SrCu$_{2}$SnSb$_{2}$ (P$\bar{3}$m1); r²SCAN; volume of the conventional unit cell (6 atoms): 149.0 Å³
V2CO (P4/mmm); r2SCAN+rVV10 (remark: not the ground state; doubtful); volume of the conventional unit cell: 37.68 Å³; number of formula units Z: 1; volume per atom: 9.420 Å³
LiLa2C3O9F (P-6m2); SevenNet-l3i5 (machine-learned potential); conventional cell volume (Z = 1): 194.0 Å³; volume per atom: 12.12 Å³
SmPd₂Al₃ intermetallic (No. 191); PBE0; unit-cell volume (6 atoms): 106.9 Å³
rock-salt ScS; PBE; volume of the conventional unit cell (8 atoms): 142.0 Å³
Y$_{6}$Fe$_{16}$Al$_{7}$ (Fm$\bar{3}$m); PBE; unit cell volume (Z = 4): 1834 Å³
SrLaCu$_{4}$Si$_{4}$ (Cmmm); PET-OMAD-S (machine-learned potential); unit-cell volume: 332.9 Å³; number of atoms in the cell: 20
NaSmTiO$_{4}$ (P4/nmm); r²SCAN; unit cell volume (14 atoms): 177.1 Å³; volume per atom: 12.65 Å³
CuIn (P63/mmc); MACE-MPA-0 (machine-learned potential); unit cell volume: 77.49 Å³; number of atoms in the cell: 4
ScInGaCoO$_{6}$ (R3); PET-OMat-S (machine-learned potential); unit cell volume (hexagonal axes, Z = 3): 327.3 Å³
Cs$_{2}$RbSrF$_{5}$ (Immm); r²SCAN; cell volume (18 atoms): 440.8 Å³; volume per atom: 24.49 Å³
SrNb$_{2}$O$_{4}$ (Pbcm); r²SCAN; unit cell volume: 375.2 Å³; number of formula units Z: 4
Cr$_{4}$Sb$_{2}$P$_{3}$ (P2$_{1}$); r2SCAN+rVV10; cell volume (18 atoms): 320.2 Å³
AlInN$_{2}$ (P3m1); PBE; volume of the unit cell: 52.97 Å³; number of formula units Z: 1
Mn$_{4}$ZnO$_{8}$ (C2/m); PBE; unit cell volume (26 atoms): 295.2 Å³; volume per atom: 11.35 Å³
Zn$_{2}$Sn$_{3}$O$_{8}$ (C2/m); WC; cell volume: 328.2 Å³; number of atoms in the cell: 26
Cs$_{2}$TlUCl$_{6}$ (Pmmn); r2SCAN+U; cell volume: 795.6 Å³; number of formula units Z: 2
LiTl2CuSiTe4 (C222); r2SCAN+rVV10; unit cell volume (18 atoms): 504.5 Å³; volume per atom: 28.03 Å³
HfTiIn (P4/nmm); r2SCAN+SOC; unit cell volume: 128.0 Å³; number of formula units Z: 2; volume per atom: 21.34 Å³
ordered Mg$_{0.5}$Zn$_{0.5}$O (P4/mmm); SevenNet-0 (machine-learned potential); cell volume (4 atoms): 39.71 Å³
LaYSiCl (P3m1); PBE; cell volume: 110.1 Å³; number of formula units Z: 1
WTeO$_{6}$ (R$\bar{3}$); PET-OMat-S (machine-learned potential); conventional cell volume (hexagonal axes): 309.0 Å³; number of formula units Z: 3
Pd$_{2}$NiTe$_{4}$ (C2/m); r²SCAN; unit-cell volume (Z = 2): 311.8 Å³
Y$_{6}$ScGaN$_{8}$ (C2/m); PBE; unit cell volume: 440.7 Å³; number of formula units Z: 2; volume per atom: 13.77 Å³